Compound & Space group & Theory & Colour CIELAB (L*) & Colour CIELAB (a*) & Colour CIELAB (b*) & Colour CIELAB (C*) \\
\hline
hexagonal Co2Ta9S6 & #189 & DFT-r2SCAN & 73 & 4 & 0.00 & 4 \\
monoclinic Ag5Au7 & #12 & DFT-r2SCAN & 93 & -4 & 38 & 38 \\
orthorhombic La2Rh2Sn & #71 & DFT-r2SCAN & 75 & 2 & 1 & 2 \\
trigonal SrMgAu2Al2 & #164 & DFT-r2SCAN & 79 & 9 & 4 & 10 \\
cubic SrRh4Sb12 & #204 & DFT-r2SCAN & 79 & 0.00 & -2 & 2 \\
YPdPtAl & P-3m1 & DFT-r2SCAN & 75 & 9 & 11 & 14 \\
hexagonal HfTiSi & #189 & DFT-r2SCAN & 76 & 3 & 11 & 11 \\
tetragonal SrAg9Al2 & #141 & DFT-r2SCAN & 93 & 0.00 & 6 & 6 \\
Ta3Sb2S6 & P63/mcm & DFT-r2SCAN & 67 & 2 & 4 & 5 \\
LuOs2Si2 & I4/mmm & DFT-r2SCAN & 67 & 3 & 1 & 3 \\
orthorhombic BaSrRh2In4 & #38 & DFT-r2SCAN & 76 & 1 & 6 & 6 \\
tetragonal ThPd5Cu2 & #139 & DFT-r2SCAN & 79 & 1 & 1 & 1 \\